Simulation summary

With r²SCAN, we obtain for InPd₄La₂Sb₃ (space group P4̄m2, no. 115) a unscreened plasma energy of free electrons of 3.99 eV, a least unscreened plasma energy over polarisations of 3.31 eV, a lowest plasmon of 12.39 eV, a sunlight absorbed by an opaque piece of 47 %, a daylight through a 10 nm film of 33 % and a width of hyperbolic range of 0.00 eV.
Calculations on P on Si's site in SrCaSi (space group Pnma) (in the growth that favours it most) with r2SCAN with HSE06 band edges (remark: further charges may be stable) yield a formation energy with Fermi level in mid gap of -0.10 eV.
With r²SCAN, we obtain for Cu₂BaSi₃ (space group Cmcm, no. 63) a mean interband ε2 from 800 to 2500 nm of 23.
With r²SCAN, we obtain for Al₂ZnGeN₄ (space group I4̄2m, no. 121) a static permittivity of 8.9.
Experimentally, CdS (P63mc) has a hole mass of 0.8 m_e (300 K). Calculations on CdS (space group Pmmn, no. 59) with r2SCAN+rVV10 yield an electron density of states mass of 0.19 m_e, an effective density of conduction states at 300 K of 2e+18 per cm³, a distance to the next conduction band of 1.50 eV, a hole mass of 0.76 m_e, a hole density of states mass of 1.1 m_e and an effective density of valence states at 300 K of 2.8e+19 per cm³.
Calculations on a F atom occupying a Se lattice site in NbK₃Se₄ (space group Pnma, no. 62) (8d: 0.17, 0.57, 0.95) with r2SCAN+rVV10 with HSE06 band edges (remark: further charges may be stable) yield a unpaired electrons (charge +1) of 0.00 and a unpaired electrons (charge 0) of 1.
With r2SCAN+rVV10, we obtain for SnNb2Se4 (space group R-3m) (no spin) a density of 6.48 g/cm³, a cohesive energy of 4.85 eV/atom and a states at Fermi level of 0.633 per eV per atom.
With r²SCAN, we obtain for RhCr₄V₅ (space group P4/mmm, no. 123) a resistivity times mean free path along worst axis of 20.1 ×10⁻¹⁶ Ω m² and a spin polarisation of current of -16 %.
Calculations on Pnma Ir3Si4(100) on Imma Zn2SnO4(011) [spinel (111)] with r2SCAN+rVV10 with HSE06 band edges (remark: this method failed a lab check: a barrier's change between two metals on one substrate) yield an electron barrier of -0.06 eV and a hole barrier of 2.88 eV.
Calculations on GaBiTeO₆ (space group P3̄1c, no. 163) with r²SCAN yield a bulk modulus of 151 GPa.
Calculations on B on Ga's site next to a vacancy of Ga in wurtzite GaN (space group P63mc) with r²SCAN (remark: B_Ga–v_Ga(+2) can rearrange into a lower defect; the host may rearrange around B_Ga–v_Ga(+2); B_Ga–v_Ga can rearrange into a lower defect) yield a binding energy (positive if they attract) (B_Ga(+1) + v_Ga(+1) → B_Ga–v_Ga(+2)) of 0.41 eV.
With r2SCAN+U shifted to the HSE06 gap, we obtain for CaV2O4 (space group R3m) a refractive index at 589 nm (across c) of 2.18 and a refractive index at 589 nm (along c) of 2.13.
Calculations on SO2 (space group Aea2) (+1% uniaxial strain along [010]) with rev-vdW-DF2 yield a hole mass (harmonic mean over directions) of 1.989 m_e, an energy relative to the unstrained cell of -0.027 meV/atom and a uniaxial stress, positive in tension of 0.152 GPa.
Calculations on the (001) surface of LiSr2ReN4 (space group P21/m) (ending in Sr over N, from the bulk band edges) with r²SCAN yield a surface electron affinity of 0.97 eV.
With r²SCAN, we obtain for LaNi2B (space group P6222) a plasma frequency of 2.48 eV, a rms Fermi velocity of 2.63 ×10⁵ m/s, a resistivity times mean free path of 22.9 ×10⁻¹⁶ Ω m², a lowest plasma frequency of 2.34 eV, a highest plasma frequency of 2.75 eV and a resistivity times mean free path along best axis of 18.3 ×10⁻¹⁶ Ω m².
With r2SCAN+rVV10, we obtain for a LaZn(111) (Pm3̄m)/CdZnTe₂(001) (P4̄m2) [zincblende (100)] stack, coincidence cell 4 a shortest distance across of 2.46 Å and an interface dipole of -0.204 eV.
With r²SCAN, we obtain for Rh₂Y₃Si₂ (space group Pbcm, no. 57) a field gradient Vzz (Rh) of 13.3 ×10²¹ V/m² and a field gradient's asymmetry (Rh) of 0.30.
Calculations on the Pd(110)–monolayer WSSe (S side down) interface with r2SCAN+rVV10 yield a unrelaxed work of separation of 1.540 J/m², a spacing of 2.158 Å and a work function of the contact of 4.815 eV.
With r²SCAN, we obtain for Ti2CuGa (space group P4/mmm) a site moments (Ti) of 0.71 μB and a site moments (Cu) of 0.05 μB.
Calculations on In₄ZnHf₅ (space group P4/mmm, no. 123) with r²SCAN yield a states at Fermi level with spin-orbit coupling of 0.58 per eV per atom.
Calculations on InRuMg₂ (space group Imm2, no. 44) with r²SCAN yield a field gradient Vzz (Ru) of 4.65 ×10²¹ V/m², a field gradient's asymmetry (Ru) of 0.12, a quadrupole coupling size (Ru) of 51.8 MHz, a highest NQR line (Ru) of 15.5 MHz, a field gradient Vzz (In) of -7.92 ×10²¹ V/m² and a field gradient's asymmetry (In) of 0.08.
With r²SCAN, we obtain for Ru₂Sr₅N₆ (space group C2/c, no. 15) an electrons per atom (filled shells, Ru 4d) of 6.3, a band centre from the Fermi level (filled shells, Ru 4d) of -4.44 eV, an electrons per atom (filled shells, N 2p) of 4.4 and a band centre from the Fermi level (filled shells, N 2p) of -3.84 eV.
Calculations on C₁₀H₆Cu₂N₄ (space group C2/c, no. 15) with r2SCAN+rVV10 yield a distance to the next valence band of 0.00 eV.
With r²SCAN, we obtain for WThN₃ (space group Pnma, no. 62) an energy of formation of -1.32 eV/atom.